Mg₂RhAu₃ (Pm)
functional: DFT-r2SCAN
C11: 155 GPa
C12: 80.0 GPa
C13: 114 GPa
C22: 201 GPa
C23: 94.1 GPa
C33: 169 GPa

ScPd₂In₂ (P3̄m1), (0001) facet, 10.9-Å-thick slab
functional: DFT-PBEsol
WF: 4.04 eV

LaCu10In (Pmmm)
functional: DFT-r2SCAN
atomic volume: 14.6 Å³/atom

Tl₃BBr₆ (Cmc2₁)
functional: r²SCAN+rVV10
computed minimum vertical band gap in the presence of SOC: 3.01 eV

BaS₃O₉ (P2₁)
functional: DFT-r2SCAN
highest polar LO phonon frequency: 1346 1/cm

La2ZnRuO6 (R-3)
functional: DFT-r2SCAN
Nv at 300 K: 6.6e+20 cm⁻³
spacing between the uppermost valence band and the next one of like spin: 1.81 eV
energy distance to the opposite-spin VBM: 0.44 eV

Ba₃LaS₄ (P2/c), absolute temperature 300 K
functional: r²SCAN+rVV10
remark: metallic, and in good metals electrons carry most of the heat; the lattice part leaves out scattering by electrons, so may be too high
lattice component of thermal conductivity (κl): 8.0 W m-1 K-1
lattice thermal conductivity κ_pure of isotopically pure material: 8.1 W m-1 K-1
κph with boundary scattering for 100 nm grains: 4.1 W m-1 K-1
lattice thermal diffusivity αL: 6.1 mm²/s
volumetric heat capacity at constant volume: 1.31 MJ/(m³ K)
Cv-weighted anharmonic phonon linewidth as % of frequency: 1.2

GeSi2S6 (C2/c)
functional: DFT-r2SCAN
r.m.s. amplitude of vibration of germanium parallel to the a axis at 298 K: 0.095 angstrom
b-axis RMS displacement of Ge at 298 K: 0.100 angstrom
rms vibrational amplitude of germanium in the c direction at 298 K: 0.113 angstrom
r.m.s. amplitude of vibration of silicon parallel to the a axis at 298 K: 0.099 angstrom
b-axis RMS displacement of Si at 298 K: 0.095 angstrom
rms vibrational amplitude of silicon in the c direction at 298 K: 0.097 angstrom

CaPd4Sb2 (P42/mnm)
functional: DFT-r2SCAN
ΔHf: -0.66 eV/atom

V₃Te₄Se₂ (C2/m)
functional: r²SCAN + SOC
magnetic hardness parameter κ: 3.30
upper bound on (BH)_max: 11 kJ/m³
spin magnetisation: 0.24 T

Ag₂CdGaF₈ (P2/m)
functional: DFT-HSE06
computed Eg^dir: 0.97 eV

copper(I) vanadate (I4̄2m)
functional: DFT-r2SCAN
valence-band separation Ev1 − Ev2: 0.34 eV

cesium metaphosphate (Pnma), hole carriers
functional: r²SCAN + SOC
remark: The holes are so heavy that they may hop rather than move in bands, which the calculation assumes
Seebeck coefficient at 600 K and a carrier concentration of 1e+18 cm⁻³: 818 μV/K
Seebeck coefficient at 600 K and a carrier concentration of 1e+19 cm⁻³: 619 μV/K
Seebeck coefficient at 600 K and a carrier concentration of 1e+20 cm⁻³: 421 μV/K
Seebeck coefficient at 600 K and a carrier concentration of 1e+21 cm⁻³: 224 μV/K

La₈Au₂Ga (C2/m)
functional: DFT-r2SCAN
C46: -0.7 GPa

PaCo₂Ir (P4/mmm)
functional: DFT-r2SCAN
Pa atomic magnetic moment μ(Pa): -0.43 Bohr magnetons
Co atomic magnetic moment μ(Co): 1.11 Bohr magnetons
Ir atomic magnetic moment μ(Ir): 0.14 Bohr magnetons

IGZO (P2/m), V_Zn-W_In, ordered alloy phase
functional: DFT-HSE06
remark: the host may rearrange around v_Zn(0)
binding energy of the complex (positive means attraction) for neutral pair from neutral constituents: 4.92 eV

Mg3Au2Zn2P4 (P-3m1)
functional: DFT-r2SCAN
unscreened Drude ħω_p: 1.90 eV
smallest principal value of unscreened ħω_p: 1.16 eV
lowest bulk plasmon energy: 17.05 eV
total solar absorptance of an opaque surface: 61 %
visible light transmittance of a 10 nm film: 33 %
hyperbolic bandwidth: 0.00 eV

La₂YRu (Cmcm), Mössbauer signal from 99Ru nuclei
functional: DFT-r2SCAN
chemical isomer shift of Ru relative to ruthenium metal: 0.20 mm/s
ruthenium nuclear quadrupole coupling e²Qq: -0.35 mm/s
electric field gradient Vzz at Ru: -4.52 ×10²¹ V/m²
EFG asymmetry parameter η at the Ru site: 0.54

Pu₂Cl₅ (C2/c)
functional: r²SCAN+rVV10 shifted to the HSE06 gap
real part of the refractive index at 589 nm with the electric field 10° off the a axis: 1.85
refractive index (589 nm, 18° from c): 2.14
nb(589 nm): 2.14

ZnGaAsS (R3m), F_S defect
functional: r²SCAN with HSE06 band edges
(-1/+1) defect level above the top of the valence band: 1.08 eV
(-1/+1) defect level below the bottom of the conduction band: 0.84 eV

Fr₂Li₂CoO₄ (P1̄)
functional: DFT-HSE06
highest Co on-site moment magnitude within atom-centered spheres: 3.04 Bohr magnetons
highest O on-site moment magnitude within atom-centered spheres: 0.46 Bohr magnetons

In₂VF₄ (Pbam)
functional: r²SCAN+U
fractional change in magnetic moment per fractional change in volume: 0.06
incompressibility K: 14.4 GPa

AgGa(SO₄)₂ (C2/m)
functional: r²SCAN shifted to the HSE06 gap
nb(589 nm): 1.68
real part of the refractive index at 589 nm with the electric field 25° off the a axis: 1.68
refractive index (589 nm, 24° from c): 1.71

K₂Zn₃SnP₄ (Cm)
functional: DFT-r2SCAN
K 3p orbital occupancy per atom: 6.0
occupied K 3p band centre relative to the VBM: -14.63 eV
Zn 3d orbital occupancy per atom: 10
occupied Zn 3d band centre relative to the VBM: -7.07 eV
Sn 5s orbital occupancy per atom: 1.3
occupied Sn 5s band centre relative to the VBM: -8.60 eV